- Mg (0001) (P63/mmc) grown on Sr3P2O8 (0001) (R-3m): r²SCAN+rVV10 minimum interfacial distance 2.22 Å, interfacial dipole energy 2.77 eV
- tetragonal Ga2TeS2 in I41md, No. 109, Ni_Ga, under the most favorable growth conditions for the defect: r²SCAN+rVV10 with HSE06 band edges defect formation energy at mid-gap 0.88 eV
- K2SrNpTe4 in P2/m: r²SCAN+rVV10 electron effective mass 5.50 m₀
- tetragonal DyScTe in P4/nmm, No. 129, (001) slab: DFT (r2SCAN) work function Φ 2.33 eV